Compound  Symmetry  Functional  Vibrational entropy (50 K) [J/(mol K)]  Vibrational entropy (100 K) [J/(mol K)]  Vibrational entropy (200 K) [J/(mol K)]  Vibrational entropy (298 K) [J/(mol K)]  Vibrational entropy (600 K) [J/(mol K)]  Vibrational entropy (1000 K) [J/(mol K)]  experiment
Hg₂As₃Br  C2/c  r2SCAN+rVV10  58.8  123.0  210.6  266.4  369.0  444.6  -
BaFe₂(PO₄)₂  P1  r2SCAN+U  20  66  164  244  425  578  -
CuAu-ordered CuAlSe2  P-4m2  r2SCAN+rVV10  22.0  55.2  107.2  142.8  209.6  260.0  -
Sr₂MnMoO₆  I4/m  r2SCAN+U  15  59  150  225  379  502  -
MnVF5  C2/c  r2SCAN+U  14.7  51.1  121.1  175.7  286.3  372.4  -
BaIn₂F₈  C2/m  r²SCAN  20  74  187  276  453  590  -
CoMnAlO4  P4122  r2SCAN+U  2.8  18.2  63.0  107.1  209.3  293.3  -
CrVF₆  R3̄  r2SCAN+U  7.2  35.2  102.4  160.8  284.0  382.4  -
SrNiSi₂O₆  C2/c  r2SCAN+U  8  35  102  162  300  417  -
rock-salt calcium telluride (CaTe)  Fm3̄m  r2SCAN+rVV10  11.0  31.4  61.0  79.8  114.2  139.4  standard entropy = 80.8 J/(mol K) (298 K)
Ca₇NiIr₂O₁₂  R32  r2SCAN+U  24  112  315  480  823  1093  -
Sr(PF₆)F  P1̄  r²SCAN  26.1  68.4  141.3  201.6  333.0  441.9  -